Simulation summary

Task: estimate the r2SCAN meta-GGA result for Zn2TiO4 (Imma).
Answer: mean net atomic charge of Zn from Bader analysis 1.36 e, mean net atomic charge of Ti from Bader analysis 2.34 e and mean net atomic charge of O from Bader analysis -1.26 e

Q: What does r2SCAN+rVV10 give for Pa2CeNa3Te6 (No. 12)?
A: The mean net atomic charge of Na from Bader analysis is 0.85 e, the mean net atomic charge of Ce from Bader analysis is 1.60 e, the mean net atomic charge of Pa from Bader analysis is 1.78 e and the mean net atomic charge of Te from Bader analysis is -1.29 e.

Task: estimate the r2SCAN+rVV10 result for UCoTlSe3 (No. 63).
Answer: mean net atomic charge of Tl from Bader analysis 0.61 e, mean net atomic charge of Co from Bader analysis 0.48 e, mean net atomic charge of U from Bader analysis 1.89 e and mean net atomic charge of Se from Bader analysis -0.99 e

Q: What does r2SCAN meta-GGA give for AuPd2O4 (No. 88)?
A: The mean net atomic charge of Pd from Bader analysis is 1.07 e, the mean net atomic charge of Au from Bader analysis is 1.27 e and the mean net atomic charge of O from Bader analysis is -0.85 e.

Q: What does r2SCAN meta-GGA give for RhAg7F12 (No. 148)?
A: The mean net atomic charge of Ag from Bader analysis is 0.89 e, the mean net atomic charge of Rh from Bader analysis is 1.77 e and the mean net atomic charge of F from Bader analysis is -0.67 e.

Task: estimate the r2SCAN+rVV10 result for Ba4PoSe3 (No. 47).
Answer: mean net atomic charge of Ba from Bader analysis 1.42 e, mean net atomic charge of Po from Bader analysis -1.34 e and mean net atomic charge of Se from Bader analysis -1.45 e

Q: What does r2SCAN meta-GGA give for Al6Ni6Ti (No. 71)?
A: The mean net atomic charge of Ti from Bader analysis is 1.23 e, the mean net atomic charge of Ni from Bader analysis is -1.69 e and the mean net atomic charge of Al from Bader analysis is 1.48 e.

Q: What does r2SCAN+U give for K2CaPu3O12 (P-1)?
A: The mean net atomic charge of K from Bader analysis is 0.90 e, the mean net atomic charge of Ca from Bader analysis is 1.65 e, the mean net atomic charge of Pu from Bader analysis is 2.76 e and the mean net atomic charge of O from Bader analysis is -0.98 e.

Task: estimate the r2SCAN+U result for VPb2F8 (No. 12).
Answer: mean net atomic charge of Pb from Bader analysis 1.66 e, mean net atomic charge of V from Bader analysis 2.45 e and mean net atomic charge of F from Bader analysis -0.72 e

Q: What does r2SCAN+U give for BaLa2TiO5 (Immm)?
A: The mean net atomic charge of Ba from Bader analysis is 1.26 e, the mean net atomic charge of La from Bader analysis is 1.90 e, the mean net atomic charge of Ti from Bader analysis is 2.03 e and the mean net atomic charge of O from Bader analysis is -1.42 e.

Q: What does r2SCAN meta-GGA give for Pd4Ca3Sr2 (No. 14)?
A: The mean net atomic charge of Sr from Bader analysis is 1.30 e, the mean net atomic charge of Ca from Bader analysis is 1.31 e and the mean net atomic charge of Pd from Bader analysis is -1.63 e.

Q: What does r2SCAN meta-GGA give for Yb4Ra3O9 (No. 155)?
A: The mean net atomic charge of Ra from Bader analysis is 1.56 e, the mean net atomic charge of Yb from Bader analysis is 2.08 e and the mean net atomic charge of O from Bader analysis is -1.45 e.

Task: estimate the r2SCAN+U result for MoCs3F8 (No. 36).
Answer: mean net atomic charge of Cs from Bader analysis 0.93 e, mean net atomic charge of Mo from Bader analysis 2.98 e and mean net atomic charge of F from Bader analysis -0.72 e

Q: What does r2SCAN meta-GGA give for SnMgCe (No. 62)?
A: The mean net atomic charge of Ce from Bader analysis is 1.19 e, the mean net atomic charge of Mg from Bader analysis is 1.37 e and the mean net atomic charge of Sn from Bader analysis is -2.56 e.

Q: What does r2SCAN+U give for Mn2MgRb3F9 (No. 164)?
A: The mean net atomic charge of Rb from Bader analysis is 0.90 e, the mean net atomic charge of Mg from Bader analysis is 1.79 e, the mean net atomic charge of Mn from Bader analysis is 1.64 e and the mean net atomic charge of F from Bader analysis is -0.86 e.

Task: estimate the r2SCAN meta-GGA result for Ga2Cu15Ca2 (No. 166).
Answer: mean net atomic charge of Ca from Bader analysis 1.40 e, mean net atomic charge of Cu from Bader analysis -0.20 e and mean net atomic charge of Ga from Bader analysis 0.10 e

Q: What does r2SCAN+rVV10 give for CsAcSe2 (R-3m)?
A: The mean net atomic charge of Cs from Bader analysis is 0.78 e, the mean net atomic charge of Ac from Bader analysis is 2.01 e and the mean net atomic charge of Se from Bader analysis is -1.39 e.

Task: estimate the r2SCAN meta-GGA result for Zn9Co2Sr (No. 141).
Answer: mean net atomic charge of Sr from Bader analysis 1.36 e, mean net atomic charge of Co from Bader analysis -0.28 e and mean net atomic charge of Zn from Bader analysis -0.09 e

Task: estimate the r2SCAN meta-GGA result for Fr3IO5 (No. 63).
Answer: mean net atomic charge of Fr from Bader analysis 0.89 e, mean net atomic charge of I from Bader analysis 3.40 e and mean net atomic charge of O from Bader analysis -1.21 e

Q: What does r2SCAN+rVV10 give for SrCaBi3 (Pnna)?
A: The mean net atomic charge of Sr from Bader analysis is 1.37 e, the mean net atomic charge of Ca from Bader analysis is 1.39 e and the mean net atomic charge of Bi from Bader analysis is -0.92 e.

Task: estimate the r2SCAN meta-GGA result for AgSrBa (No. 12).
Answer: mean net atomic charge of Ba from Bader analysis 0.79 e, mean net atomic charge of Sr from Bader analysis 0.82 e and mean net atomic charge of Ag from Bader analysis -1.61 e

Q: What does r2SCAN meta-GGA give for ReV2Si (No. 40)?
A: The mean net atomic charge of V from Bader analysis is 0.83 e, the mean net atomic charge of Re from Bader analysis is -0.96 e and the mean net atomic charge of Si from Bader analysis is -0.71 e.

Q: What does r2SCAN meta-GGA give for Ba4MgZn3 (P4/mmm)?
A: The mean net atomic charge of Ba from Bader analysis is 1.00 e, the mean net atomic charge of Mg from Bader analysis is -0.68 e and the mean net atomic charge of Zn from Bader analysis is -1.10 e.

Task: estimate the r2SCAN meta-GGA result for CuRhTi4 (No. 123).
Answer: mean net atomic charge of Rh from Bader analysis -1.62 e and mean net atomic charge of Cu from Bader analysis -1.18 e

Task: estimate the r2SCAN meta-GGA result for ZrAuZn2 (F-43m).
Answer: mean net atomic charge of Zr from Bader analysis 1.59 e, mean net atomic charge of Au from Bader analysis -1.40 e and mean net atomic charge of Zn from Bader analysis -0.09 e

Task: estimate the r2SCAN meta-GGA result for La6ZnGa (I4/mmm).
Answer: mean net atomic charge of La from Bader analysis 0.46 e, mean net atomic charge of Zn from Bader analysis -1.21 e and mean net atomic charge of Ga from Bader analysis -1.54 e

Task: estimate the r2SCAN meta-GGA result for ScPtCa2O6 (No. 14).
Answer: mean net atomic charge of Ca from Bader analysis 1.61 e, mean net atomic charge of Pt from Bader analysis 1.82 e, mean net atomic charge of Sc from Bader analysis 2.08 e and mean net atomic charge of O from Bader analysis -1.18 e

Q: What does r2SCAN+U+rVV10 give for KFeAuI5 (C2/c)?
A: The mean net atomic charge of K from Bader analysis is 0.85 e, the mean net atomic charge of Fe from Bader analysis is 1.11 e, the mean net atomic charge of Au from Bader analysis is 0.02 e and the mean net atomic charge of I from Bader analysis is -0.40 e.

Task: estimate the r2SCAN+U result for Cu2La2SrO6 (No. 139).
Answer: mean net atomic charge of Sr from Bader analysis 1.58 e, mean net atomic charge of La from Bader analysis 2.11 e, mean net atomic charge of Cu from Bader analysis 1.08 e and mean net atomic charge of O from Bader analysis -1.33 e

Task: estimate the r2SCAN+rVV10 result for Tl2RaS2 (R-3m).
Answer: mean net atomic charge of Tl from Bader analysis 0.48 e, mean net atomic charge of Ra from Bader analysis 1.47 e and mean net atomic charge of S from Bader analysis -1.21 e

Q: What does r2SCAN meta-GGA give for In3CoLa3Ge2 (No. 189)?
A: The mean net atomic charge of La from Bader analysis is 1.36 e, the mean net atomic charge of Co from Bader analysis is -0.65 e, the mean net atomic charge of In from Bader analysis is -0.23 e and the mean net atomic charge of Ge from Bader analysis is -1.37 e.

Task: estimate the r2SCAN+rVV10 result for BiSn2Ba (No. 63).
Answer: mean net atomic charge of Ba from Bader analysis 1.28 e, mean net atomic charge of Sn from Bader analysis -0.39 e and mean net atomic charge of Bi from Bader analysis -0.51 e